{"compound": "hexagonal Nd3MnAlS7", "space_group": "No. 173", "method": "r2SCAN meta-GGA", "in-plane (ab) hole effective mass [m_0]": 2.8, "effective hole mass along the crystallographic c axis [m_0]": 2.4}
{"compound": "trigonal NiIn2SnBi", "space_group": "No. 156", "method": "WC", "electronic density of states near the Fermi level (within about 0.2 eV) [states/eV per atom]": 0.506}
{"compound": "tetragonal V2Fe4ZnSi", "space_group": "No. 123", "method": "r2SCAN meta-GGA", "calculated band gap [eV]": 0.00}
{"compound": "trigonal Ba2ZnH6", "space_group": "No. 164", "method": "TM", "formation enthalpy [eV atom⁻¹]": -0.45}
{"compound": "tetragonal NaAgI2", "space_group": "No. 123", "method": "r²SCAN+rVV10", "volume [A^3/atom]": 29.8}
{"compound": "monoclinic Y3RuAg", "space_group": "No. 12", "method": "r2SCAN meta-GGA", "bulk modulus B0 [GPa]": 66}
{"compound": "a-O0.6667Zr0.3333", "system": "Pb_Zr center, mean of the individual site values", "method": "HSE06 hybrid DFT", "remark": "this method failed its lab check; a learned potential made the glass", "U_eff = E(q+1) + E(q−1) − 2E(q) at q = -1 [eV]": -0.60}
{"compound": "tetragonal ThMn2Ge2", "space_group": "No. 139", "method": "r2SCAN meta-GGA", "ε2^inter(0.5 eV)": 42, "ε2^inter(0.75 eV)": 38, "ε2^inter(1 eV)": 24, "ε2^inter(1.25 eV)": 19, "ε2^inter(1.5 eV)": 22, "ε2^inter(2 eV)": 22}
{"compound": "rhombohedral Sc4OsCu2Ga", "space_group": "No. 166", "method": "r2SCAN meta-GGA", "ε2^inter(0.5 eV)": 91, "ε2^inter(0.75 eV)": 49, "ε2^inter(1 eV)": 24, "ε2^inter(1.25 eV)": 12, "ε2^inter(1.5 eV)": 8.9, "ε2^inter(2 eV)": 11}
{"compound": "CuInS2(103)/Y2MoO6(110) heterojunction", "method": "r²SCAN+rVV10 with HSE06 band edges", "valence band offset of CuInS2 with respect to Y2MoO6 [eV]": 2.09, "conduction band offset of CuInS2 with respect to Y2MoO6 [eV]": -0.05}
{"compound": "Mg8PdZn3", "space_group": "P2", "method": "r2SCAN meta-GGA", "shortest Pd–Zn distance [angstrom]": 2.68, "nearest-neighbour spacing d(Zn–Zn) [angstrom]": 2.68, "shortest Mg–Pd distance [angstrom]": 2.73, "shortest Mg–Zn distance [angstrom]": 2.77}
{"compound": "type-VIII clathrate silicon", "method": "r2SCAN meta-GGA", "remark": "signs depend on the cell's orientation", "electronic contribution to the Pockels coefficient r41 [pm/V]": 0.65}